crystal	symmetry	case	method	remark	result
C13H9NO2	P21	-	r2SCAN+rVV10	-	E_f -0.15 eV/atom
triclinic Ge5As5P16	P-1	-	r2SCAN+rVV10	-	volume 22.2 Å³/atom
tetragonal Cs2Ce(AsO4)2	I41/amd	-	r²SCAN	-	hull distance 0.0 meV/atom; atomization energy per atom 4.75 eV/atom; density ρ 4.65 g/cm^3
monoclinic Cs2Cu2MnCl6	C2/m	-	HSE06	-	max. abs. magnetic moment per Mn atom (within atomic spheres) 4.49 Bohr magnetons
Ag2MgGeO4	Pc	neutral O vacancy, O-rich	r²SCAN	-	defect formation enthalpy ΔHf 3.14 eV
monoclinic RbIn5S8	C2/m	-	r²SCAN	-	dNN(In–S) 2.46 Å; dNN(Rb–S) 3.40 Å
orthorhombic Hf4Al11Si	Pmmm	-	r²SCAN	-	C11 217 GPa; C12 76.7 GPa; C13 60.8 GPa; C22 211 GPa; C23 58.1 GPa; C33 221 GPa
rhombohedral RbNa2PmI6	R3	-	r2SCAN+rVV10	4f levels left out	hull distance 49 meV/atom; density ρ 4.09 g/cm^3; energy of formation including the spin-orbit interaction -1.540 eV/atom
La4ZnSi	F-43m	-	r²SCAN	-	number of electrons outside the atoms per formula unit 0.21
orthorhombic Cu2NiO4	Fdd2	-	r2SCAN+U	-	absolute value of the nuclear quadrupole coupling constant of nickel 21.9 MHz; Ni NQR frequency ν_NQR (highest line) 11.0 MHz
tetragonal TiCo2Pt	P4/mmm	-2.25% biaxial strain in the (001) plane, other dimensions held	PBEsol	doubtful: the cells may be in different spin or electronic states, so their differences needn't come from the stated change	net magnetization 0.00 μB/atom
tetragonal Pt4Cu3Si	I4/mmm	-	r²SCAN	-	bulk modulus K 221 GPa
orthorhombic SrCeAg2F8	Pmmm	-	r²SCAN	-	electron effective mass along [100] 7.0 m0
(100) monoclinic Cu2CdSiTe2S2 surface	C2	terminated by a half-occupied layer of Cu, with Te beneath, from the bulk band edges	HSE06	-	surface electron affinity (EA) 3.46 eV
rhombohedral CrP2S6	R3	-	r2SCAN+rVV10	-	phonon contribution to the Helmholtz free energy (T = 50 K) 49 meV/atom; phonon contribution to the Helmholtz free energy (T = 100 K) 46 meV/atom; phonon contribution to the Helmholtz free energy (T = 200 K) 33 meV/atom; phonon contribution to the Helmholtz free energy (T = 298 K) 11 meV/atom; phonon contribution to the Helmholtz free energy (T = 600 K) -96 meV/atom; phonon contribution to the Helmholtz free energy (T = 1000 K) -295 meV/atom
orthorhombic Pd3Au5	Cmmm	-	r²SCAN	-	average Bader charge of Pd 0.07 e; average Bader charge of Au -0.04 e